Calculated properties

The 189Os Mössbauer resonance in hexagonal Rb6OsP4 (P63mc, #186) was studied in r2SCAN+rVV10, where its Os isomer shift relative to a ¹⁸⁹Ir source equals -1.27 mm/s. Mg2AlPaS6 (R3) was studied in r2SCAN, where its energy above the convex hull equals 79 meV/atom, its crystal binding energy relative to isolated atoms equals 4.64 eV atom⁻¹, its density ρ equals 3.97 g/cm3 and its ΔHf (incl. SOC) equals -1.539 eV atom⁻¹. Within r2SCAN, the (100) facet of tetragonal Pd5InSe (P4/mmm, #123) (terminated by a half layer of Pd2In, with Pd3Se beneath) is found to have a γ_surf of 1.13 J m⁻². Within r2SCAN with HSE06 band edges, S on P's site in filled skutterudite CeFe4P12 (Im-3) (in the growth that favours it most) (remark: further charges may be stable) is found to have an E_f(q = +1, EF = E_VBM) of 0.60 eV. orthorhombic AlAs (Pbam, #55) was studied in r2SCAN+rVV10, where its B0 equals 71 GPa. As measured, AlAs (zincblende, F-43m) has a bulk modulus of 77 GPa. Within the RPA on parting layers (on PBEsol's orbitals, with r2SCAN+rVV10's spacing and relaxation), Pb2CdBr6 (P-31m) is found to have an E_exf (RPA) of 10.6 meV Å⁻². Within r2SCAN+U, triclinic ZnMnP2O7 (P-1, #2) is found to have a maximum sphere-projected spin moment of 4.11 μB. Within r2SCAN+rVV10, monoclinic K3BAs2 (C2/c, #15) (at T = 300 K) is found to have a cubic anharmonicity of the forces at classical thermal amplitudes as a percentage of the harmonic term of 23, a percentage share of four-phonon interactions in the scattering of heat-conducting phonons of 19 and a Wigner coherence term as a percentage of total κL of 21. The 119Sn Mössbauer spectrum of In2USnTe4 (P2/m) was studied in r2SCAN+rVV10, where its isomeric shift of Sn referred to CaSnO3 or SnO2 equals 3.57 mm/s, its quadrupole splitting ΔEQ of Sn equals -0.32 mm/s, its tin electric field gradient (Vzz) equals 3.84 ×10²¹ V/m² and its Sn quadrupolar asymmetry parameter ηQ equals 0.05. orthorhombic La2In3Ge3 (Pmmm, #47) was studied in r2SCAN, where its La 5d projected DOS at the Fermi level (states/eV per La atom) equals 0.45, its La 4f projected DOS at the Fermi level (states/eV per La atom) equals 0.16, its In 5s projected DOS at the Fermi level (states/eV per In atom) equals 0.087, its In 5p projected DOS at the Fermi level (states/eV per In atom) equals 0.32, its Ge 4s projected DOS at the Fermi level (states/eV per Ge atom) equals 0.060 and its Ge 4p projected DOS at the Fermi level (states/eV per Ge atom) equals 0.43. Within HSE06, triclinic C10H13ClN4O5S2 (P-1, #2) is found to have a calculated band gap of 4.30 eV. Holes in the valence band of orthorhombic BaAl2Se4 (Cccm, #66) was studied in HSE06 + spin-orbit coupling, where its highest power factor normalised by the relaxation time at room temperature equals 9.0 ×10¹⁰ W/(m K² s), its highest power factor normalised by the relaxation time at 600 K equals 22 ×10¹⁰ W/(m K² s) and its highest power factor normalised by the relaxation time at 900 K equals 29 ×10¹⁰ W/(m K² s). cubic AlAsO4 (F-43m, #216) was studied in PBEsol+U, where its min. optical phonon freq. at Γ (imag. as negative) equals -114.7 1/cm, its direction-averaged optical dielectric constant equals 2.130, its long-wavelength index of refraction (isotropic average) equals 1.459 and its linear birefringence (e-ray index minus o-ray index) equals 0.000. As measured, AlAsO4 (trigonal, P3121) has a refractive index of 1.596 (at 589.6 nm). Within HSE06, triclinic LiMoO2 (P-1, #2) is found to have a calculated band gap of 1.57 eV. Within r2SCAN, hexagonal Ti4HgGaN2 (P-6m2, #187) is found to have a spectral width of the indefinite-permittivity range of 0.00 eV and a mean interband ε″ (800–2500 nm) of 42. rhombohedral NbMo2Te4Se2 (R3m, #160) was studied in HSE06, where its calculated band gap equals 0.00 eV. Within r2SCAN with HSE06 band edges, a Co_{Li} center in tetragonal Li2SrGeS4 (I-42m, #121) is found to have a number of unpaired electrons per defect of charge +2 of 2, a number of unpaired electrons per defect of charge +1 of 3 and a number of unpaired electrons per defect of charge 0 of 2. orthorhombic Nd2ReC2 (Pnma, #62) was studied in r2SCAN, where its 44 component of the elastic stiffness tensor in Voigt notation equals 46.0 GPa, its 55 component of the elastic stiffness tensor in Voigt notation equals 70.9 GPa and its 66 component of the elastic stiffness tensor in Voigt notation equals 57.4 GPa. Within r2SCAN+rVV10, gold (100) [Fm-3m] on a copper scandium oxide (11-20) [P63/mmc] substrate, fit 2 (remark: this method failed a lab check: work of separation) is found to have a work of separation W_sep of 1.13 J m⁻². Within r2SCAN, tetragonal HfAg2Zn3 (P4/mmm, #123) is found to have a ΔHf of -0.10 eV atom⁻¹. Within r2SCAN+U, tetragonal NiPdUO6 (P42nm, #102) is found to have a U 5f orbital occupancy per atom of 2.4, a VBM-referenced center of mass of the occupied U 5f partial DOS of -2.12 eV, an O 2p orbital occupancy per atom of 4.7 and a VBM-referenced center of mass of the occupied O 2p partial DOS of -2.85 eV. Within r2SCAN+U, at the ground state's structure, orthorhombic KGdOF2 (Pnma, #62) is found to have an estimated energy separation from the Ce³⁺ 5d state to the conduction band minimum of 0.17 eV. monoclinic Ag2CdGeTe2Se2 (C2, #5) was studied in HSE06, where its minimum vertical separation between the two lowest conduction bands near the CBM (HSE06, up to 5 eV) equals 1.71 eV. non-crystalline Fe72Zr11B17 was studied in r2SCAN (remark: a learned potential made the glass), where its density ρ equals 7.25 g/cm3.